Bi2Ge2S5 (Pnma) by r²SCAN+rVV10 -> unit-cell volume (36 atoms) 820.8 Å³, volume per atom 22.80 Å³
HgI₈Sr₄ (Cm) by r²SCAN+rVV10 -> unit-cell volume (Z = 2) 1229 Å³
C₄HfNb₃ (Pm3̄m) by OFR2 -> unit-cell volume (Z = 1) 91.34 Å³
InO₃Sm (Pnma) by r²SCAN -> unit-cell volume 267.6 Å³, number of atoms in the cell 20
Co₃Fe₃Pt₂ (P4̄m2) by r²SCAN -> unit-cell volume 100.8 Å³, number of formula units Z 1
CeH₄La (R3̄m) by PET-OMat-S (machine-learned potential) -> unit-cell volume (hexagonal axes, 18 atoms) 258.3 Å³, volume per atom 14.35 Å³
KVCl6 (F-43m) by MACE-MPA-0 (machine-learned potential) -> unit-cell volume (Z = 4) 975.1 Å³
Be₃Os (I4/mmm) by r²SCAN -> unit-cell volume (Z = 2) 75.68 Å³
NbSeTi₂ (P4/nmm) by r²SCAN -> unit-cell volume 149.5 Å³, number of formula units Z 2
anti-CdI2-type OTi₂ (P3̄m1) by r²SCAN -> unit-cell volume 36.30 Å³, number of formula units Z 1
O₄TaTi (Cmmm) by MACE-MPA-0 (machine-learned potential) -> unit-cell volume (12 atoms) 137.1 Å³, volume per atom 11.43 Å³
CuMgSrZn (R3m) by WC -> unit-cell volume (hexagonal axes) 281.0 Å³, number of atoms in the cell 12
Ga₅O₁₂Tm₃ (Ia3̄d) by HSE06+D3 -> unit-cell volume 1766 Å³, number of atoms in the cell 160, volume per atom 11.04 Å³
AlO₂Tl (R32) by HSE06 -> unit-cell volume (hexagonal axes) 359.8 Å³, number of formula units Z 6
Bi₂CaSb (P4/mmm) by r²SCAN+rVV10 -> unit-cell volume (4 atoms) 116.9 Å³
FeHfSb (Pnma) by PBE -> unit-cell volume 215.9 Å³, number of formula units Z 4
Bi₂CaTe₄ (R3̄m) by r²SCAN+rVV10 -> unit-cell volume (hexagonal axes) 723.2 Å³, number of atoms in the cell 21
Mo₃V (Fm3̄m) by r²SCAN -> unit-cell volume (16 atoms) 239.8 Å³
Ru2PO5 (I41/amd) by r²SCAN -> unit-cell volume (Z = 4) 365.8 Å³, volume per atom 11.43 Å³
delafossite AgO₂Sc by r²SCAN -> unit-cell volume (hexagonal axes, Z = 3) 165.2 Å³
AlCu₃O₆Y₂ (C2/m) by optPBE-vdW -> unit-cell volume 330.3 Å³, number of formula units Z 2
RbAu5 (P6/mmm) by r²SCAN -> unit-cell volume (Z = 1) 132.0 Å³
AgAl₂CuTe₄ (I4̄) by LDA -> unit-cell volume 442.8 Å³, number of formula units Z 2
SnGe5Si2 (P3m1) by r²SCAN+SOC -> unit-cell volume 187.7 Å³, number of formula units Z 1